First-principles data

r2SCAN meta-GGA gives Ca3N5 (space group I4/mmm) a cell volume V (16 atoms) of 217.0 Å³.
r2SCAN meta-GGA predicts that CdZn<sub>4</sub>S<sub>2</sub>Te<sub>3</sub> (space group Cm, No. 8) has a cell volume V of 516.6 Å³ and a number of formula units Z of 2.
WC predicts that KHCl<sub>2</sub> (space group R-3m, No. 166) has a cell volume V (hexagonal axes, Z = 3) of 368.4 Å³.
DFT (PBEsol) gives Pb<sub>4</sub>SnTe<sub>2</sub>S<sub>3</sub> (space group C2/m, No. 12) a cell volume V of 563.0 Å³ and a number of atoms in the cell of 20.
DFT (PBE) predicts that Cs<sub>2</sub>MoCdF<sub>6</sub> (cesium molybdenum cadmium fluoride) (space group Fm-3m, No. 225) has a cell volume V (Z = 4) of 1000 Å³ and a volume per atom of 25.01 Å³.
DFT (PBEsol) gives caesium hexafluoroaluminate (Cs<sub>3</sub>AlF<sub>6</sub>) (space group I4/mmm, No. 139) a cell volume V of 398.7 Å³, a number of atoms in the cell of 20 and a volume per atom of 19.94 Å³.
SCAN+rVV10 gives Tl<sub>4</sub>GeBi<sub>2</sub>S (space group I-42m, No. 121) a cell volume V (Z = 2) of 546.9 Å³.
r2SCAN meta-GGA gives NbMoSn<sub>2</sub>S<sub>8</sub> (niobium molybdenum tin sulfide) (space group C2/m, No. 12) a cell volume V (Z = 2) of 546.6 Å³ and a volume per atom of 22.78 Å³.
r2SCAN meta-GGA predicts that LaFeNi<sub>3</sub>Cu intermetallic (space group P-6m2, No. 187) has a cell volume V (Z = 1) of 88.02 Å³.
PBE+D3(BJ) predicts that indium gallium zinc oxide (InGaZnO<sub>4</sub>) (space group R3m, No. 160) has a cell volume V (hexagonal axes, Z = 3) of 253.6 Å³ and a volume per atom of 12.08 Å³.
Stillinger-Weber (force field) predicts that CdSe (space group P3121) (remark: doubtful) has a cell volume V of 160.0 Å³ and a number of formula units Z of 3.
r2SCAN meta-GGA predicts that IrCu<sub>3</sub> intermetallic (space group R-3m, No. 166) has a cell volume V (hexagonal axes, 12 atoms) of 149.0 Å³.
r2SCAN meta-GGA predicts that In<sub>20</sub>Sn<sub>3</sub>N<sub>24</sub> (indium tin nitride) (space group P31m, No. 157) has a cell volume V (Z = 1) of 743.1 Å³.
r2SCAN meta-GGA gives La<sub>6</sub>HfO<sub>12</sub> (lanthanum hafnium oxide) (space group R-3, No. 148) a cell volume V (hexagonal axes, Z = 3) of 929.1 Å³ and a volume per atom of 16.30 Å³.
MACE-MPA-0 (machine-learned potential) predicts that alpha-quartz SiO2 (space group P3221) has a cell volume V of 120.3 Å³ and a number of atoms in the cell of 9.
r2SCAN+U gives wakefieldite (cerium(III) vanadate) a cell volume V (Z = 4) of 355.9 Å³.